First-principles data

r2SCAN, from the optical spectrum gives Ta2B (I4/mcm) a plasma energy of the free electrons of 4.67 eV.

r2SCAN meta-GGA gives Ga4Zn4Y3 (Immm) a unscreened plasma energy of free electrons of 4.19 eV, a least unscreened plasma energy over polarisations of 2.85 eV, a lowest plasmon of 13.92 eV, a plasmonic quality −ε1/ε2 at 633 nm of 0.12, a sunlight absorbed by an opaque piece of 44 % and a daylight through a 10 nm film of 38 %.

B3LYP gives HgCa27C27Se8 (P-6m2) a density of 3.01 g/cm³ and an energy above competing phases of 104 meV/atom.

r2SCAN meta-GGA gives In3VTi4 (P4/mmm) a bulk modulus of 110 GPa.

r2SCAN meta-GGA gives Zn6Cu3Pt2 (P1) a permittivity at 633 nm (ε1) of -14 and a permittivity at 633 nm (ε2) of 12.

r2SCAN meta-GGA gives TiZrCa2Si2O10 (P-1) an electrons per atom (filled shells, O 2p) of 5.1 and a band centre from the valence band top (filled shells, O 2p) of -2.13 eV.

r2SCAN meta-GGA gives FeMn2 (P-62m) a unscreened plasma energy of free electrons of 4.61 eV, a least unscreened plasma energy over polarisations of 4.35 eV, a lowest plasmon of 8.91 eV, a plasmonic quality −ε1/ε2 at 633 nm of 0.14, a sunlight absorbed by an opaque piece of 41 % and a daylight through a 10 nm film of 21 %.

r2SCAN+rVV10 predicts that Al-Zr-O glass (cation ratio Al:Zr = 95:5) (remark: a learned potential made the glass; this method failed its lab check; its conductivities tend to be low) has a Allen-Feldman thermal conductivity at 300 K of 1.51 W/(m K) and a thermal diffusivity at 300 K of 0.609 mm²/s.

r2SCAN+rVV10 gives C16H18Cl2O2Sn (P-1) an electron mass (at 23° from the normal to the bc plane) of 2.6 m_e, an electron mass (at 11° from [101]) of 3.1 m_e and an electron mass (at 18° from b) of 12 m_e.

HSE06 hybrid DFT predicts that O-site H (H(O)) in TeO2 glass (remark: this method missed its lab check; a learned potential made the glass) has a standard deviation over sites of the vertical level above valence band (charge 0 to +1) of 0.16 eV, a standard deviation over sites of the vertical level above valence band (charge 0 to -1) of 0.21 eV and a standard deviation over sites of the vertical level above valence band (charge -1 to 0) of 0.54 eV.

r2SCAN meta-GGA gives the (11-24) surface of hexagonal MnPtGa (P63/mmc) a surface energy of 1.37 J/m².

r2SCAN meta-GGA predicts that RhMo4Zr9 (P63/mmc) has an electrons per atom (filled shells, Zr 4d) of 3.0, a band centre from the Fermi level (filled shells, Zr 4d) of -1.62 eV, an electrons per atom (filled shells, Mo 4d) of 5.3, a band centre from the Fermi level (filled shells, Mo 4d) of -2.03 eV, an electrons per atom (filled shells, Rh 4d) of 8.3 and a band centre from the Fermi level (filled shells, Rh 4d) of -3.41 eV.

HSE06+SOC predicts that BiTeSe (C2/m) has a undoped Seebeck coefficient (300 K) of 173 μV/K, a undoped Seebeck coefficient (600 K) of 119 μV/K and a undoped Seebeck coefficient (900 K) of 73 μV/K.

HSE06 hybrid DFT predicts that TiLiB (Cmcm) has a formation energy of -0.40 eV per atom.

r2SCAN meta-GGA predicts that AlGa5P4As2 (Pm) has a formation energy of -0.53 eV per atom.

r2SCAN+rVV10 predicts that Tl2CsBr2Cl (I4/mmm) has a formation energy of -1.37 eV per atom.

r2SCAN+U gives CoNiFrF6 (Imma) an electron density of states mass of 8.2 m_e, an effective density of conduction states at 300 K of 5.9e+20 per cm³, a distance to the next conduction band of its spin of 0.08 eV, a distance to the conduction bottom of the other spin of 3.66 eV, a hole mass of 2.5 m_e and a hole density of states mass of 1.8 m_e.

r2SCAN+U gives TlNiS2O8 (C2/m) a plasma frequency of 0.31 eV, a rms Fermi velocity of 0.98 ×10⁵ m/s, a resistivity times mean free path of 614 ×10⁻¹⁶ Ω m², a lowest plasma frequency of 0.18 eV, a highest plasma frequency of 0.44 eV and a resistivity times mean free path along best axis of 335 ×10⁻¹⁶ Ω m².

r2SCAN+U gives Fe14O15 (P-1) a nearest neighbours (Fe–O) of 2.01 Å.

HSE06+SOC gives negative charge carriers (e⁻) in Li2O2 (Immm) a Seebeck coefficient at 900 K (doping 1e+18 per cm³) of -740 μV/K, a Seebeck coefficient at 900 K (doping 1e+19 per cm³) of -541 μV/K, a Seebeck coefficient at 900 K (doping 1e+20 per cm³) of -345 μV/K and a Seebeck coefficient at 900 K (doping 1e+21 per cm³) of -160 μV/K.

r2SCAN meta-GGA predicts that SnEr2C (P63/mmc) has a density of 8.96 g/cm³, an energy above competing phases of 15 meV/atom and a states at Fermi level of 0.31 per eV per atom.

MACE-MPA-0 (machine-learned potential) gives Rh6FeIr (P-3m1) a volume of 14.0 Å³ per atom.

r2SCAN meta-GGA predicts that beta-LiZnPO4·H2O has an energy above hull of 5 meV/atom, a cohesive energy of 4.47 eV/atom and a density of 2.99 g/cm³. Measurements on LiZnPO4(H2O) (zeolite ABW type, Pna21) find a density of 2.86 g/cm³ (powder, 298 K, calculated from X-ray cell, X-ray Rietveld refinement).

r2SCAN meta-GGA gives Mo3TiN4 (Pm-3m) an electrons per atom (filled shells, Ti 3d) of 2.5, a band centre from the Fermi level (filled shells, Ti 3d) of -3.94 eV, an electrons per atom (filled shells, Mo 4d) of 4.5, a band centre from the Fermi level (filled shells, Mo 4d) of -4.07 eV, an electrons per atom (filled shells, N 2p) of 4.1 and a band centre from the Fermi level (filled shells, N 2p) of -6.21 eV.